DFT results

1. Pd3Zn [P63/mmc]: DFT (r2SCAN) absorptive part of the interband relative permittivity at 3 eV 11, absorptive part of the interband relative permittivity at 5 eV 5.3
2. Ca2RhGa [R3m]: r2SCAN+rVV10 absorptive part of the interband relative permittivity at 3 eV 5.1, absorptive part of the interband relative permittivity at 5 eV 2.7
3. CaMg6Zn6 [Immm]: DFT (r2SCAN) absorptive part of the interband relative permittivity at 3 eV 7.4, absorptive part of the interband relative permittivity at 5 eV 2.1
4. Sr4PtAsO [I4mm]: r2SCAN+rVV10 absorptive part of the interband relative permittivity at 3 eV 11, absorptive part of the interband relative permittivity at 5 eV 5.2
5. Sr2Pd5Pt5 [Pmmm]: DFT (r2SCAN) absorptive part of the interband relative permittivity at 0.5 eV 77, absorptive part of the interband relative permittivity at 0.75 eV 35, absorptive part of the interband relative permittivity at 1 eV 40, absorptive part of the interband relative permittivity at 1.25 eV 36, absorptive part of the interband relative permittivity at 1.5 eV 30, absorptive part of the interband relative permittivity at 2 eV 20
6. CrCo2Ir [Cmcm]: DFT (r2SCAN) absorptive part of the interband relative permittivity at 3 eV 22, absorptive part of the interband relative permittivity at 5 eV 7.6
7. Rh2TiIn [Fm-3m]: DFT (r2SCAN) absorptive part of the interband relative permittivity at 0.5 eV 18, absorptive part of the interband relative permittivity at 0.75 eV 29, absorptive part of the interband relative permittivity at 1 eV 35, absorptive part of the interband relative permittivity at 1.25 eV 7.8, absorptive part of the interband relative permittivity at 1.5 eV 12, absorptive part of the interband relative permittivity at 2 eV 18
8. SrCu2Au10 [Fmmm]: DFT (r2SCAN) absorptive part of the interband relative permittivity at 3 eV 8.3, absorptive part of the interband relative permittivity at 5 eV 4.8
9. NdRh3Si2 [Imma]: DFT (r2SCAN) absorptive part of the interband relative permittivity at 0.5 eV 25, absorptive part of the interband relative permittivity at 0.75 eV 48, absorptive part of the interband relative permittivity at 1 eV 35, absorptive part of the interband relative permittivity at 1.25 eV 26, absorptive part of the interband relative permittivity at 1.5 eV 28, absorptive part of the interband relative permittivity at 2 eV 23
10. Nb6WPt [I4/mmm]: DFT (r2SCAN) absorptive part of the interband relative permittivity at 0.5 eV 123, absorptive part of the interband relative permittivity at 0.75 eV 84, absorptive part of the interband relative permittivity at 1 eV 65, absorptive part of the interband relative permittivity at 1.25 eV 50, absorptive part of the interband relative permittivity at 1.5 eV 40, absorptive part of the interband relative permittivity at 2 eV 30
11. Ti3Co2In3 [P-62m]: DFT (r2SCAN) absorptive part of the interband relative permittivity at 3 eV 17, absorptive part of the interband relative permittivity at 5 eV 10
12. Sc2Pd2Zn3 [C2/m]: DFT (r2SCAN) absorptive part of the interband relative permittivity at 3 eV 9.3, absorptive part of the interband relative permittivity at 5 eV 8.0
13. Ti4AlC3 [P63/mmc]: DFT (r2SCAN) absorptive part of the interband relative permittivity at 3 eV 17, absorptive part of the interband relative permittivity at 5 eV 12
14. In3Bi [P4/mmm]: r2SCAN+rVV10 absorptive part of the interband relative permittivity at 0.5 eV 141, absorptive part of the interband relative permittivity at 0.75 eV 96, absorptive part of the interband relative permittivity at 1 eV 58, absorptive part of the interband relative permittivity at 1.25 eV 34, absorptive part of the interband relative permittivity at 1.5 eV 31, absorptive part of the interband relative permittivity at 2 eV 17
15. TaCo9Al2 [P4/mmm]: DFT (r2SCAN) absorptive part of the interband relative permittivity at 3 eV 18, absorptive part of the interband relative permittivity at 5 eV 7.3
16. Zr4GeP2 [Cmcm]: DFT (r2SCAN) absorptive part of the interband relative permittivity at 0.5 eV 59, absorptive part of the interband relative permittivity at 0.75 eV 52, absorptive part of the interband relative permittivity at 1 eV 43, absorptive part of the interband relative permittivity at 1.25 eV 31, absorptive part of the interband relative permittivity at 1.5 eV 21, absorptive part of the interband relative permittivity at 2 eV 15
17. Sr2PdIn6 [P-3m1]: DFT (r2SCAN) absorptive part of the interband relative permittivity at 3 eV 10, absorptive part of the interband relative permittivity at 5 eV 4.3
18. CaCu6Sn6 [Immm]: DFT (r2SCAN) absorptive part of the interband relative permittivity at 0.5 eV 136, absorptive part of the interband relative permittivity at 0.75 eV 74, absorptive part of the interband relative permittivity at 1 eV 52, absorptive part of the interband relative permittivity at 1.25 eV 49, absorptive part of the interband relative permittivity at 1.5 eV 40, absorptive part of the interband relative permittivity at 2 eV 28
19. CaNi4B [P6/mmm]: DFT (r2SCAN) absorptive part of the interband relative permittivity at 0.5 eV 77, absorptive part of the interband relative permittivity at 0.75 eV 48, absorptive part of the interband relative permittivity at 1 eV 42, absorptive part of the interband relative permittivity at 1.25 eV 29, absorptive part of the interband relative permittivity at 1.5 eV 26, absorptive part of the interband relative permittivity at 2 eV 18
20. Pd3Au3Te8 [R-3m]: r2SCAN+rVV10 absorptive part of the interband relative permittivity at 0.5 eV 75, absorptive part of the interband relative permittivity at 0.75 eV 52, absorptive part of the interband relative permittivity at 1 eV 36, absorptive part of the interband relative permittivity at 1.25 eV 29, absorptive part of the interband relative permittivity at 1.5 eV 22, absorptive part of the interband relative permittivity at 2 eV 14
21. Sr3Ir2C [C2/c]: DFT (r2SCAN) absorptive part of the interband relative permittivity at 0.5 eV 54, absorptive part of the interband relative permittivity at 0.75 eV 19, absorptive part of the interband relative permittivity at 1 eV 13, absorptive part of the interband relative permittivity at 1.25 eV 10, absorptive part of the interband relative permittivity at 1.5 eV 9.7, absorptive part of the interband relative permittivity at 2 eV 7.5
22. ordered La3IrSe0.5S1.5 [C2/m]: r2SCAN+rVV10 absorptive part of the interband relative permittivity at 0.5 eV 42, absorptive part of the interband relative permittivity at 0.75 eV 30, absorptive part of the interband relative permittivity at 1 eV 15, absorptive part of the interband relative permittivity at 1.25 eV 9.1, absorptive part of the interband relative permittivity at 1.5 eV 5.2, absorptive part of the interband relative permittivity at 2 eV 2.9
23. Au7Zn2 [P-3m1]: DFT (r2SCAN) absorptive part of the interband relative permittivity at 3 eV 6.7, absorptive part of the interband relative permittivity at 5 eV 4.5
24. HfAu4Al3 [R-3m]: DFT (r2SCAN) absorptive part of the interband relative permittivity at 3 eV 15, absorptive part of the interband relative permittivity at 5 eV 5.0